orthorhombic CsCrPuS$_{3}$ (Cmcm, No. 63) | r2SCAN+rVV10 | E$_{hull}$ 41 meV per atom | cohesion energy 4.49 eV per atom | density of states at the Fermi energy 0.37 per eV per atom | unrenormalized Sommerfeld coefficient γ$_{0}$ 5.28 mJ/(mol K²) | mass per unit volume 5.27 g/cm^3 | E$_{form}$ (SOC) -1.570 eV per atom
monoclinic Sr$_{6}$Pd$_{3}$Au (P2$_{1}$/m, No. 11) | r²SCAN | E$_{hull}$ 55 meV per atom | cohesion energy 3.17 eV per atom | density of states at the Fermi energy 0.47 per eV per atom | unrenormalized Sommerfeld coefficient γ$_{0}$ 11.0 mJ/(mol K²) | mass per unit volume 5.08 g/cm^3 | E$_{form}$ (SOC) -0.517 eV per atom
tetragonal Sr$_{8}$Bi$_{5}$As (I-4, No. 82) | r2SCAN+rVV10 | E$_{hull}$ 35 meV per atom | cohesion energy 3.37 eV per atom | density of states at the Fermi energy 0.75 per eV per atom | unrenormalized Sommerfeld coefficient γ$_{0}$ 24.9 mJ/(mol K²) | mass per unit volume 6.06 g/cm^3 | E$_{form}$ (SOC) -1.144 eV per atom
rhombohedral HfW$_{2}$Mn$_{9}$ (R-3m, No. 166) | r²SCAN | E$_{hull}$ 168 meV per atom | cohesion energy 4.16 eV per atom | density of states at the Fermi energy 0.88 per eV per atom | unrenormalized Sommerfeld coefficient γ$_{0}$ 25.0 mJ/(mol K²) | mass per unit volume 10.48 g/cm^3 | E$_{form}$ (SOC) 0.122 eV per atom
hexagonal Y$_{3}$FeIn$_{3}$Ge$_{2}$ (P-62m, No. 189) | r²SCAN | E$_{hull}$ 70 meV per atom | cohesion energy 4.15 eV per atom | density of states at the Fermi energy 0.32 per eV per atom | unrenormalized Sommerfeld coefficient γ$_{0}$ 6.75 mJ/(mol K²) | mass per unit volume 6.83 g/cm^3
tetragonal NiRh$_{2}$Zn (P4/mmm, No. 123) | r²SCAN | E$_{hull}$ 50 meV per atom | cohesion energy 4.42 eV per atom | density of states at the Fermi energy 0.65 per eV per atom | unrenormalized Sommerfeld coefficient γ$_{0}$ 6.12 mJ/(mol K²) | mass per unit volume 10.69 g/cm^3
tetragonal MgPd$_{4}$Zn$_{8}$ (I4/mmm, No. 139) | r²SCAN | E$_{hull}$ 89 meV per atom | cohesion energy 2.66 eV per atom | density of states at the Fermi energy 0.34 per eV per atom | unrenormalized Sommerfeld coefficient γ$_{0}$ 10.3 mJ/(mol K²) | mass per unit volume 8.05 g/cm^3
HfPdAgAl (F-43m) | r²SCAN | E$_{hull}$ 102 meV per atom | cohesion energy 4.71 eV per atom | density of states at the Fermi energy 0.36 per eV per atom | unrenormalized Sommerfeld coefficient γ$_{0}$ 3.40 mJ/(mol K²) | mass per unit volume 10.31 g/cm^3 | E$_{form}$ (SOC) -0.474 eV per atom
tetragonal NiRh$_{4}$IrGa$_{2}$ (P4/mmm, No. 123) | r²SCAN | E$_{hull}$ 103 meV per atom | cohesion energy 5.21 eV per atom | density of states at the Fermi energy 0.67 per eV per atom | unrenormalized Sommerfeld coefficient γ$_{0}$ 12.72 mJ/(mol K²) | mass per unit volume 12.39 g/cm^3 | E$_{form}$ (SOC) -0.315 eV per atom
Zr5CN4 (I4/m) | r²SCAN | E$_{hull}$ 3 meV per atom | cohesion energy 7.31 eV per atom | density of states at the Fermi energy 0.31 per eV per atom | unrenormalized Sommerfeld coefficient γ$_{0}$ 7.3 mJ/(mol K²) | mass per unit volume 7.10 g/cm^3
Sr8Ag2Zn (Cm) | r²SCAN | E$_{hull}$ 74 meV per atom | cohesion energy 2.03 eV per atom | density of states at the Fermi energy 0.70 per eV per atom | unrenormalized Sommerfeld coefficient γ$_{0}$ 18.3 mJ/(mol K²) | mass per unit volume 3.45 g/cm^3
rhombohedral Ni$_{3}$Zn$_{4}$ (R-3m, No. 166) | r²SCAN | E$_{hull}$ 85 meV per atom | cohesion energy 2.99 eV per atom | density of states at the Fermi energy 0.54 per eV per atom | unrenormalized Sommerfeld coefficient γ$_{0}$ 8.89 mJ/(mol K²) | mass per unit volume 8.17 g/cm^3
PtAu14Sn (Amm2) | r²SCAN | E$_{hull}$ 68 meV per atom | cohesion energy 3.56 eV per atom | density of states at the Fermi energy 0.35 per eV per atom | unrenormalized Sommerfeld coefficient γ$_{0}$ 13.0 mJ/(mol K²) | mass per unit volume 18.06 g/cm^3 | E$_{form}$ (SOC) -0.004 eV per atom
monoclinic Pd$_{5}$Pt$_{2}$Zn$_{2}$ (Cc, No. 9) | r²SCAN | E$_{hull}$ 45 meV per atom | cohesion energy 4.16 eV per atom | density of states at the Fermi energy 1.00 per eV per atom | unrenormalized Sommerfeld coefficient γ$_{0}$ 21.15 mJ/(mol K²) | mass per unit volume 13.22 g/cm^3 | E$_{form}$ (SOC) -0.290 eV per atom
rhombohedral Sm$_{2}$Fe$_{17}$N$_{3}$ (R-3m, No. 166) | r²SCAN | E$_{hull}$ 98 meV per atom | density of states at the Fermi energy 0.39 per eV per atom | unrenormalized Sommerfeld coefficient γ$_{0}$ 20.2 mJ/(mol K²) | mass per unit volume 7.71 g/cm^3 | total magnetic moment without the 4f contribution 44.59 μB per formula unit [experiment: density 7680 kg/m³ (rhombohedral, Th2Zn17 type)]
hexagonal Nb$_{6}$FeP$_{2}$ (P-62m, No. 189) | r²SCAN | E$_{hull}$ 110 meV per atom | cohesion energy 6.10 eV per atom | density of states at the Fermi energy 0.66 per eV per atom | unrenormalized Sommerfeld coefficient γ$_{0}$ 14.04 mJ/(mol K²) | mass per unit volume 7.87 g/cm^3